Simulation summary

Co<sub>2</sub>CsP<sub>6</sub>O<sub>18</sub> [C2/m, No. 12]
functional: DFT-HSE06
maximum absolute local magnetic moment on Co (atomic-sphere integration): 2.95 μB

Sc2ReB6 [Pbam]
functional: DFT-r2SCAN
K<sub>0</sub>: 234 GPa

HfGa2 [I41/amd]
functional: DFT-r2SCAN
phonon energy at 50% accumulation of the 77 K electrical resistivity: 13 meV

ZnAg<sub>2</sub> [I4/mmm, No. 139], -1.2% (100) biaxial strain
functional: DFT-r2SCAN
computed band-gap energy: 0.00 eV

MgSi<sub>2</sub>B<sub>12</sub> [Pnma, No. 62], self-localized electron
functional: DFT-r2SCAN
remark: no self-trapped carrier was found
self-trapping energy: 0.00 eV

Au<sub>2</sub>SrS<sub>2</sub> [I4<sub>1</sub>/amd, No. 141], at 300 kelvin
functional: r2SCAN+rVV10
κ<sub>ph</sub> ∥ a: 2.1 W m⁻¹ K⁻¹
κ<sub>L</sub> along b: 2.1 W m⁻¹ K⁻¹
κ<sub>L</sub> along c: 1.4 W m⁻¹ K⁻¹

Cu<sub>9</sub>Mg<sub>2</sub>Yb [P6<sub>3</sub>/mmc, No. 194]
functional: DFT-r2SCAN
imaginary part of the dielectric constant due to interband transitions at 0.5 eV: 182
imaginary part of the dielectric constant due to interband transitions at 0.75 eV: 80
imaginary part of the dielectric constant due to interband transitions at 1 eV: 40
imaginary part of the dielectric constant due to interband transitions at 1.25 eV: 23
imaginary part of the dielectric constant due to interband transitions at 1.5 eV: 13
imaginary part of the dielectric constant due to interband transitions at 2 eV: 8.2

VTi<sub>4</sub>O<sub>8</sub> [P1, No. 1]
functional: r2SCAN+U
K<sub>0</sub>: 111 GPa

CaPd4As3 [P4/mmm]
functional: DFT-r2SCAN
principal EFG component V<sub>zz</sub> at the Ca site: -0.60 ×10²¹ V/m²
electric field gradient asymmetry η at the calcium nucleus: 0.00
size of the Ca NMR quadrupolar coupling C<sub>Q</sub>: 0.595 MHz
highest Ca NQR frequency: 0.128 MHz

CaCu3Co4O12 [Im-3]
functional: r2SCAN+U
principal EFG component V<sub>zz</sub> at the O site: -12.5 ×10²¹ V/m²
electric field gradient asymmetry η at the oxygen nucleus: 0.06
size of the O NMR quadrupolar coupling C<sub>Q</sub>: 7.77 MHz
highest O NQR frequency: 2.33 MHz

CaNiCu [Cm]
functional: DFT-r2SCAN
C<sub>abs</sub>/V of a small sphere in water (400–700 nm): 20 μm²/μm³
C<sub>abs</sub>/V of a small sphere in water (700–1350 nm): 6.1 μm²/μm³

AuPt<sub>2</sub>Ca<sub>4</sub> [R-3m, No. 166]
functional: DFT-r2SCAN
K<sub>0</sub>: 56 GPa

CsBa2NpO5 [Immm]
functional: DFT-HSE06
computed band-gap energy: 3.02 eV

chalcopyrite CdGeP<sub>2</sub>, vacant Ge site
functional: r2SCAN with HSE06 band edges
remark: further charges may be stable
zero-phonon transition energy for electron capture by the q = +2 defect: 1.31 eV
E<sub>rel</sub> (e⁻ capture at q = +2): 0.37 eV
luminescence band maximum for radiative capture of an electron by the defect with charge +2: 0.93 eV
300 K emission peak width (FWHM) for capture of a CBM electron by the +2 charge state: 0.34 eV

Pd<sub>3</sub>Sc<sub>2</sub>Ge<sub>2</sub> [C2/m, No. 12]
functional: DFT-r2SCAN
second-order elastic constant C<sub>11</sub>: 199 GPa
second-order elastic constant C<sub>12</sub>: 86.7 GPa
second-order elastic constant C<sub>13</sub>: 83.3 GPa
second-order elastic constant C<sub>22</sub>: 176 GPa
second-order elastic constant C<sub>23</sub>: 115 GPa
second-order elastic constant C<sub>33</sub>: 173 GPa

In<sub>5</sub>RhHo [P4/mmm, No. 123]
functional: DFT-r2SCAN
lightness (L*): 81
CIELAB a* (+ red, − green): 0.00
colour coordinate b*: -2
C* (CIELAB color): 2